Formula; Space group; Functional; Result
Sr2NiO3F; I4mm; HSE06; "max abs(m) in Ni atomic spheres 1.01 μ_B; max abs(m) in O atomic spheres 0.11 μ_B"
CsO3; P21/c; HSE06; max abs(m) in O atomic spheres 0.30 μ_B
C14H13CuN5O2; P-1; HSE06; max abs(m) in Cu atomic spheres 0.68 μ_B
Tl2NpO2Cl4; C2/m; HSE06; max abs(m) in Np atomic spheres 0.81 μ_B
RbLiUCl6; P-31c; HSE06; max abs(m) in U atomic spheres 1.88 μ_B
Nb3V(PO4)6; P1; HSE06; max abs(m) in V atomic spheres 1.55 μ_B
LiTlOs2O8; C2/m; HSE06; max abs(m) in Os atomic spheres 0.31 μ_B
FeAuO4; I41md; HSE06; max abs(m) in Fe atomic spheres 3.94 μ_B
RbK2ZnF6; P21/c; HSE06; "max abs(m) in Zn atomic spheres 0.32 μ_B; max abs(m) in F atomic spheres 0.20 μ_B"
Fr2NbAtBr5; I4mm; HSE06; max abs(m) in Nb atomic spheres 0.70 μ_B
Mg2CoNpO6; R3; HSE06; "max abs(m) in Co atomic spheres 2.60 μ_B; max abs(m) in Np atomic spheres 1.12 μ_B"
Ra2CoNbO6; I4/mmm; HSE06; "max abs(m) in Co atomic spheres 3.01 μ_B; max abs(m) in O atomic spheres 0.20 μ_B"
CsV2MoO8; P-1; HSE06; max abs(m) in Mo atomic spheres 0.46 μ_B
KCu3P3O8F6; C2/c; HSE06; max abs(m) in Cu atomic spheres 0.82 μ_B
Cu2ZrF8; I222; HSE06; max abs(m) in Cu atomic spheres 0.82 μ_B
MnAl2I2Br6; C2/m; HSE06; max abs(m) in Mn atomic spheres 4.56 μ_B